Calculated properties

compound & space group & method & result \\
\hline
KTcOF$_{3}$ & Cmcm & r2SCAN & magnetic moment per formula unit 0.00 μB \\
InGeTe3 & R-3 & r2SCAN & total spin moment 0.00 μB/formula unit \\
Sc2ZrN2 & P-3m1 & r²SCAN+D4 & total magnetic moment 0.00 μB/formula unit \\
BaSr2In & P4mm & r2SCAN & net moment 0.00 μB/formula unit \\